r2SCAN+U predicts that LiVO$_2$ in C2/m has a 11 component of the elastic stiffness tensor in Voigt notation of 266 GPa, a 12 component of the elastic stiffness tensor in Voigt notation of 67.1 GPa, a 13 component of the elastic stiffness tensor in Voigt notation of 57.2 GPa, a 22 component of the elastic stiffness tensor in Voigt notation of 347 GPa, a 23 component of the elastic stiffness tensor in Voigt notation of 46.2 GPa and a 33 component of the elastic stiffness tensor in Voigt notation of 229 GPa.
r2SCAN gives YAuOSe in P4/nmm an ab-plane hole mass of 0.57 mₑ and a hole eff. mass (c direction) of 1.4 mₑ.
r2SCAN+rVV10 gives Mg$_3$MnSe$_4$ in P$\bar{4}$3m (remark: without LO-TO splitting) a top zone-centre optical mode of 307 1/cm.
r2SCAN with HSE06 band edges gives substitutional Ni on the Zr site in perovskite calcium zirconium sulfide in Pnma (in the growth environment that most promotes this defect) (remark: further charges may be stable) a formation energy in the 0 charge state with the Fermi level at the valence band maximum of 2.52 eV, a formation energy in the -1 charge state with the Fermi level at the valence band maximum of 2.97 eV, a formation energy in the -2 charge state with the Fermi level at the valence band maximum of 3.53 eV, a formation energy in the -3 charge state with the Fermi level at the valence band maximum of 5.79 eV and a formation energy in the -4 charge state with the Fermi level at the valence band maximum of 8.27 eV.
r2SCAN with spin–orbit coupling predicts that mobile electrons in AgCu$_3$In$_4$Te$_8$ in P1 (remark: The undoped crystal's own electrons and holes change the coefficient by 10 μV/K or more up to 10¹⁸ per cm³ at 600 K and up to 10¹⁸ at 900 K, and the second set's often at heavier doping and lower temperature too. Those values hang on the gap, and on giving electrons and holes the same relaxation time. r2SCAN usually makes a gap too narrow. HSE06 gives these bands a gap of 0.75 eV) has a Seebeck coefficient (1e+18 cm⁻³ doping, 600 K) of -214 μV K⁻¹, a Seebeck coefficient (1e+19 cm⁻³ doping, 600 K) of -109 μV K⁻¹ and a Seebeck coefficient (1e+20 cm⁻³ doping, 600 K) of -100 μV K⁻¹.
HSE06 gives LuNiAs in F$\bar{4}$3m a theoretical direct gap E$_g$^dir of 1.43 eV.
r2SCAN+rVV10 predicts that LaCe$_3$Th$_2$P$_6$ in C2/m has a formation energy of -1.77 eV/atom.
r2SCAN gives ZrMoO5 in C2/c a dE_g/dP of 23.5 meV/GPa, a theoretical bandgap volume deformation potential α$_V$ of -0.35 eV, a theoretical direct-gap volume deformation potential a$_V$ of -0.33 eV and a modulus of hydrostatic compression of 14.8 GPa.
r2SCAN predicts that Th$_3$Co$_3$Sn$_4$ in I$\bar{4}$3d (remark: the magnetic order is undecided) has a maximum on-site magnetic moment of 1.29 μ_B, a saturation magnetic polarisation J$_s$ of 0.00 T, an absolute spin polarisation at the Fermi level of 0.00 % and an E(lowest non-FM order) − E(FM) of -3 meV per magnetic atom.
r2SCAN gives Ba$_3$PtGe$_3$ in C2/m a minimum platinum–germanium bond distance d$_{min}$ of 2.51 angstrom, a first-neighbor distance r(Ge–Ge) of 2.64 angstrom and a minimum barium–germanium bond distance d$_{min}$ of 3.31 angstrom.
HSE06 predicts that Cu$_2$ZrTe$_2$Se in C2/m has a theoretical bandgap of 0.26 eV.
r2SCAN gives VFeCoSn in F-43m a per-atom electron population of the occupied Sn(5s) states of 1.3, a DOS-weighted average of E − E$_F$ over occupied Sn 5s states of -9.02 eV, a per-atom electron population of the occupied Sn(5p) states of 3.3 and a DOS-weighted average of E − E$_F$ over occupied Sn 5p states of -4.23 eV.
SCAN+rVV10 gives strontium zinc oxide (SrZnO$_2$) in P3$_1$21 an electron effective mass of 0.37 mₑ.
r2SCAN+rVV10 predicts that neutral O in an interstitial position in Mo$_4$S$_3$Se$_2$Te$_3$ in Pm (24-atom supercell, elemental reference states) has a defect formation energy of 0.70 eV.
r2SCAN+rVV10 predicts that a film of antiferroelectric PbZrO$_3$(001) on cubic Ge(100), fit 2 has a work of separation of 1.04 J m-2, a shortest distance across the interface of 1.87 angstrom and an interfacial dipole energy of -0.953 eV.
r2SCAN predicts that CeMnAsO in P4/nmm (for T = 600 K) has a κ-weighted median phonon group velocity for transport along the most conductive direction of 1.9 km s⁻¹ and a median τ of heat-carrying phonons along the κ$_{max}$ direction of 5.2 ps.
HSE06 with spin–orbit coupling predicts that mobile electrons in iridium diphosphide (IrP$_2$) in P2$_1$/c has a Seebeck coefficient (1e+18 cm⁻³ doping, 600 K) of -576 μV K⁻¹, a Seebeck coefficient (1e+19 cm⁻³ doping, 600 K) of -379 μV K⁻¹, a Seebeck coefficient (1e+20 cm⁻³ doping, 600 K) of -192 μV K⁻¹ and a Seebeck coefficient (1e+21 cm⁻³ doping, 600 K) of -67 μV K⁻¹.
r2SCAN+SOC gives the (010) surface of zirconium monogermanide (ZrGe) in Cmcm (20.1 Å thick layer) a work function of 3.39 eV.
r2SCAN predicts that YPt2In5 in Immm has a CIE 1976 lightness of 84, a CIELAB a* of -3, a CIELAB b* of 2 and a colour coordinate C* (CIELAB) of 3.
r2SCAN gives Sc$_2$InSb in I$\bar{4}$m2 a reflectance (λ = 450 nm) of 53 %, a reflectance (λ = 550 nm) of 50 %, a reflectance (λ = 633 nm) of 51 % and a reflectance (λ = 650 nm) of 52 %.
r2SCAN gives HfWMn$_4$ in F$\bar{4}$3m (+3% strain applied along the [111] axis) an elastic strain energy of 9.535 meV/atom and an axial stress under uniaxial loading (tensile positive) of 7.574 GPa.
PBEsol gives Sr4SbPBr2 in I-4m2 (remark: doubtful) an average electronic part of the relative permittivity of 6.648 and a zero-frequency electronic refractive index (directional average) of 2.578.
r2SCAN predicts that rock-salt lanthanum phosphide in Fm$\bar{3}$m has a G-modulus of 48 GPa and an E-modulus of 118 GPa.
HSE06 gives substitutional Ca on the Dy site in Na$_3$DyCl$_6$ in P2$_1$/c (remark: further charges may be stable; 4f levels left out) a (0/1−) defect level above the top of the valence band of 0.93 eV and a (0/1−) defect level below the bottom of the conduction band of 5.84 eV.
r2SCAN with spin–orbit coupling gives mobile electrons in PZT 75/25 (Pb$_4$Zr$_3$TiO$_{12}$) in I4mm a peak τ-scaled power factor σS²/τ at 300 K of 2.5 ×10¹⁰ W/(m K² s), a peak τ-scaled power factor σS²/τ at 600 K of 6.6 ×10¹⁰ W/(m K² s) and a peak τ-scaled power factor σS²/τ at 900 K of 11 ×10¹⁰ W/(m K² s).
r2SCAN+rVV10 predicts that a film of rhombohedral InSe(0001) on orthorhombic Sr$_2$SnS$_4$(010) has a work of separation of 0.24 J m-2, a shortest distance across the interface of 3.11 angstrom and an interfacial dipole energy of 0.18 eV.
r2SCAN+U gives the (010) surface of AlVW$_2$O$_8$ in P2/c (terminated by 4 O over AlV) an occupied surface-state energy relative to the VBM of 0.17 eV, an energy of the lowest unoccupied surface state below the CBM of 0.30 eV and a mean in-plane tensile surface stress of 1.3 N/m.
HSE06 gives MnFe$_2$Al in P4/mmm (remark: doubtful) a volume per atom of 13.9 Å^3/atom.
r2SCAN predicts that Sc4Ni2RhIn in R-3m has a formation energy of -0.58 eV/atom.
r2SCAN with HSE06 band edges predicts that a PtZn electrode on amorphous HfO$_2$ (remark: a learned potential made the glass; doubtful) has a p-type barrier height of 3.604 eV.
r2SCAN+rVV10 predicts that Ba$_2$SrGeO in P4/mmm has a solar-weighted absorptance of an optically thick sample of 62 %, a visible light transmission (VLT) through a 10 nm film of 39 %, a spectral width of the hyperbolic regime of 0.00 eV and an average imaginary part of the interband relative permittivity (800–2500 nm) of 11.
r2SCAN+rVV10 shifted to the HSE06 gap predicts that RbBiCuBr$_6$ in P1 has a long-wavelength index of refraction of 2.03, an optical permittivity ε$_{opt}$ of 4.10, a RI at 589 nm of 2.06, a birefringence Δn at long wavelengths of 0.142, a 589 nm birefringence of 0.416 and an absorption threshold for vertical transitions at α = 1 μm⁻¹ of 1.88 eV.